First-principles data

1. monoclinic NbTiS₄ (space group P2/m, monoclinic): r2SCAN crystal density 3.68 g/cm³, energy above the lowest-energy combination of other phases 23 meV atom⁻¹, cohesive energy 5.15 eV per atom, DOS at E_F 0.40 per eV per atom
2. trigonal NbHf₂C₂N (space group P3m1, trigonal): r2SCAN density of electronic states g(E) within roughly 0.2 eV on either side of the Fermi level 0.247 states/eV per atom, VRH shear modulus G 190.1 GPa, VRH-averaged elastic modulus E 461.7 GPa, second-order elastic constant C11 518.0 GPa, second-order elastic constant C12 138.8 GPa, second-order elastic constant C13 153.6 GPa
3. fluorite-type BaF₂: PBEsol (remark: doubtful) orientationally averaged effective hole mass (harmonic average) 3.600 m_0
4. cubic PdBe₅ (space group F4̄3m, cubic): PBEsol density of electronic states g(E) within roughly 0.2 eV on either side of the Fermi level 0.142 states/eV per atom, VRH shear modulus G 140.1 GPa, VRH-averaged elastic modulus E 322.5 GPa, second-order elastic constant C11 353.1 GPa, second-order elastic constant C12 54.34 GPa, second-order elastic constant C44 134.3 GPa
5. cubic Cu₄ZrSc₃ (space group Im3̄m, cubic): r2SCAN mean atomic volume 17.1 Å³/atom
6. cubic AlLaO₃ (space group Pm3̄m, cubic): PBE0 electronic band gap at the PBE0 level 5.60 eV [measured: AlLaO3 (amorphous): band gap = 5.6 eV]
7. Ba2CuO4 (space group I4/mmm): r²SCAN+rVV10 ΔH_f -2.01 eV per atom
8. monoclinic CrRb₂O₃ (space group C2/m, monoclinic): r²SCAN+U total magnetic moment per atom 0.00 μB per atom
9. tetragonal Be₄LaLiC₄ (space group P4/mmm, tetragonal): PBEsol with the coupling to phonons Sommerfeld coefficient 11.35 mJ/(mol K²)
10. NaGaCr2O8 (space group C2/m): r2SCAN total magnetic moment per atom 0.00 μB per atom
11. rhombohedral InScN₂ (space group R3m, rhombohedral), ε = +2.25% along [112̄0], all other strain components zero: PBEsol nearest-neighbor distance averaged over all atoms 2.110 Å, minimum distance from Sc to its nearest neighbors 2.083 Å, longest Sc–neighbour distance in the first coordination sphere 2.125 Å
12. Sc2(SeO3)3·3H2O (space group R3c): r2SCAN crystal density 3.11 g/cm³, energy above the lowest-energy combination of other phases -2 meV atom⁻¹, cohesive energy 4.36 eV per atom
13. trigonal TiSiC₂ (space group P3m1, trigonal), uniaxial [112̄0] strain of +1.5%: r2SCAN average transverse strain -0.474 %
14. RbTaS3 (space group Pna21): r2SCAN ΔH_f -1.33 eV per atom
15. CoNiGe2 (space group P4/mmm): r2SCAN density of electronic states g(E) within roughly 0.2 eV on either side of the Fermi level 0.379 states/eV per atom, ⟨v_F⟩ 5.933 10⁵ m/s, spin polarization near the Fermi level 4.91 %, largest on-site spin moment 1.002 μB, intraband plasma frequency ω_p (isotropic average) 6.086 eV, in-plane Drude plasma frequency 6.116 eV
16. ScHfN2 (space group I41/amd), wavelength: 633, thickness: 10: PBEsol, from the optical spectrum Drude plasma energy ħω_p 6.80 eV